Simulation summary

Within r²SCAN, rock-salt TmN is found to have a bulk modulus B of 188 GPa.
Ca4InSnP2 [Amm2, No. 38] was studied in r2SCAN+rVV10, where its bulk modulus B equals 36 GPa.
Within optB86b-vdW, the (10-11) surface of Mn3Fe [P63/mmc] (11.5 Å film) (remark: doubtful: it includes the strain energy of another functional's geometry) is found to have a specific surface energy of 3.73 J m-2.
Within AM05, CaCu2GaSi [I4mm, No. 107] (on the lattice of CaRh2GaSi) is found to have a calculated bandgap of 0.00 eV.
TlCuF2 [P2_1/m, No. 11] was studied in r2SCAN+rVV10, where its ΔEf equals -1.54 eV per atom.
BaYAgTe3 [P21/m] was studied in r2SCAN+rVV10, where its n(Ag 4d) per atom summed over filled states equals 9.9, its centroid of the occupied Ag 4d PDOS (E_VBM = 0) equals -4.19 eV, its n(Ba 5p) per atom summed over filled states equals 6.0, its centroid of the occupied Ba 5p PDOS (E_VBM = 0) equals -13.48 eV, its n(Y 4d) per atom summed over filled states equals 1.9 and its n(Te 5s) per atom summed over filled states equals 1.8.
Within r²SCAN, Sr2Zn3Ga5 [Ibam] is found to have a n(Zn 3d) per atom summed over filled states of 9.9, a DOS-weighted average of E − EF over occupied Zn 3d states of -7.52 eV, a n(Ga 4s) per atom summed over filled states of 1.3, a DOS-weighted average of E − EF over occupied Ga 4s states of -6.27 eV, a n(Ga 4p) per atom summed over filled states of 2.8 and a DOS-weighted average of E − EF over occupied Ga 4p states of -2.78 eV.
cubic V3Si was studied in B3LYP, where its single-crystal elastic constant C33 equals 263 GPa, its single-crystal elastic constant C44 equals 39.9 GPa and its single-crystal elastic constant C66 equals 39.9 GPa. In experiments on it, the C44 is 81 GPa (A15).
Electrons in PdSeO3 [P2_1/m, No. 11] was studied in r2SCAN + SOC (remark: The undoped crystal's own electrons and holes change the coefficient by 10 μV/K or more up to 10¹⁸ per cm³ at 900 K, and the second set's often at heavier doping and lower temperature too. Those values hang on the gap, and on giving electrons and holes the same relaxation time. r2SCAN usually makes a gap too narrow. HSE06 gives these bands a gap of 2.80 eV), where its S at carrier concentration 1e+18 cm⁻³ and T = 600 K equals -759 μV K⁻¹, its S at carrier concentration 1e+19 cm⁻³ and T = 600 K equals -561 μV K⁻¹, its S at carrier concentration 1e+20 cm⁻³ and T = 600 K equals -365 μV K⁻¹ and its S at carrier concentration 1e+21 cm⁻³ and T = 600 K equals -181 μV K⁻¹.
Within r2SCAN+rVV10, Hf2CoCuGe2 [P3m1] is found to have an electronic density of states near the Fermi level (within about 0.2 eV) of 0.237 states/eV per atom.
Within r²SCAN, Cd4SnSiO8 [P2/m] is found to have an atomic volume of 11.9 Å3/atom.
A substitutional Fe impurity at the Er site in CsErCdTe₃ [Cmcm, No. 63] was studied in r2SCAN+rVV10 with HSE06 band edges, where its number of unpaired non-4f electrons (q = -1) equals 4 and its number of unpaired non-4f electrons (q = -2) equals 3.
AgSbTe [C2/m, No. 12] was studied in r2SCAN+rVV10, where its ΔEf equals -0.03 eV per atom.
Within r2SCAN+rVV10, KNaTeS2 [Cmc2_1, No. 36] is found to have an atomic volume of 26.4 Å3/atom.
Within r2SCAN+rVV10, TaRu4Ga3 [I4/mmm, No. 139] is found to have a shear modulus of elasticity of 122 GPa and a Young's modulus (Y) of 315 GPa.
Within HSE, La6MgGe2S14 [P3] is found to have a calculated Eg (direct) of 3.03 eV and a bandgap calculated with spin–orbit coupling (SOC) of 2.81 eV.
BiInTe [Pnma, No. 62] was studied in HSE06 + SOC, where its 300 K intrinsic carrier concentration equals 7.8e+15 cm^-3, its 600 K intrinsic carrier concentration equals 9.7e+17 cm^-3 and its 900 K intrinsic carrier concentration equals 6.9e+18 cm^-3.
Within r²SCAN, Mg2CrTi3S8 [R-3m] is found to have a modulus of the chromium nuclear quadrupole coupling e²Qq/h of 2.90 MHz, a highest zero-field quadrupole resonance frequency of the Cr nuclei of 1.45 MHz, an electric field gradient Vzz at Ti of -4.17 ×10²¹ V/m², an asymmetry parameter of the electric field gradient at Ti of 0.55, a modulus of the titanium nuclear quadrupole coupling e²Qq/h of 24.9 MHz and a highest zero-field quadrupole resonance frequency of the Ti nuclei of 5.18 MHz.
Within GGA-PBEsol, TaCu3 [Fm-3m] is found to have an atomic volume of 13.0 Å3/atom.
Within anisotropic Eliashberg theory in r2SCAN, Al3Ti4N7 [P3m1, No. 156] (spin-orbit: if heavy) is found to have a superconducting transition temperature from anisotropic Eliashberg theory in r2SCAN, including any correction for spin-orbit coupling of 19.6 K.
an a-B0.7Sc0.3O1.5/4H-SiC gate stack was studied in r²SCAN (remark: a learned potential made the glass), where its density ρ of the insulating film equals 2.281 g/cm³ and its optical permittivity of the dielectric equals 2.576.
Within r²SCAN, TaNbMoFe [F-43m, No. 216] is found to have a bare intraband plasma frequency ħω_p of 4.09 eV, a lowest plasmon frequency of 15.35 eV, a solar absorptivity of the opaque material of 36 %, a light transmittance τv of a 10 nm layer of 10 % and a ⟨ε2^inter⟩ (800–2500 nm) of 51.
Sr2AlNbO6 [I4/m, No. 87] (+2.4% uniaxial strain along [110], other dimensions held) was studied in GGA-PBEsol, where its lowest zone-center optical phonon frequency (negative if imaginary) equals -58.05 cm-1, its ⟨ε∞⟩ equals 4.638 and its mean long-wavelength refractive index equals 2.154.
Y2HfO5 [C2/c] was studied in r²SCAN, where its density ρ equals 6.65 g/cm³, its energy relative to competing phases equals 79 meV per atom and its energy of cohesion equals 7.40 eV per atom.
ScSF [Pmmn, No. 59] was studied in DD-r2SCANH, where its calculated bandgap equals 3.36 eV.
Within r²SCAN, Zr2TiAuC [P4/mmm, No. 123] is found to have a density of states at the Fermi level with spin-orbit coupling of 0.40 per eV per atom.
I41md NbP(101) on Immm Sr2PdO3(101) was studied in r2SCAN+rVV10 (remark: this method failed a lab check: work of separation), where its W_sep equals 0.91 J m-2.
Sc2MgRh5Si2 [P4/mbm, No. 127] was studied in r²SCAN, where its interband imaginary permittivity ε″ at 0.5 eV equals 69, its interband imaginary permittivity ε″ at 0.75 eV equals 46, its interband imaginary permittivity ε″ at 1 eV equals 33, its interband imaginary permittivity ε″ at 1.25 eV equals 33, its interband imaginary permittivity ε″ at 1.5 eV equals 22 and its interband imaginary permittivity ε″ at 2 eV equals 15.
Within r2SCAN+rVV10, BaAg2SiSe3S [P1, No. 1] is found to have an elastic tensor component C45 of 1.5 GPa, an elastic tensor component C46 of 2.2 GPa and an elastic tensor component C56 of -3.4 GPa.
PbSe2 [I4/mcm, No. 140] was studied in HSE06 + SOC, where its σ/τ at zero doping and T = 300 K equals 3.2 ×10¹⁸ per Ω m s, its σ/τ at zero doping and T = 600 K equals 5.0 ×10¹⁸ per Ω m s and its σ/τ at zero doping and T = 900 K equals 8.0 ×10¹⁸ per Ω m s.
K4ZrO4 [P-1, No. 2] was studied in r²SCAN, where its CB effective mass me* at 25° from the a* direction equals 0.52 m0, its effective mass of electrons (22° from the normal to the a–c plane) equals 0.56 m0 and its electron mass 4° off the [101] direction equals 0.62 m0.
Within HSE, F on Se's site in BaCu2GeSe4 [P3121] (site 6c at 0.04 0.53 0.05) is found to have a transition level ε(+/-) measured from the VBM of 0.97 eV and a transition level ε(+/-) measured down from the CBM of 0.70 eV.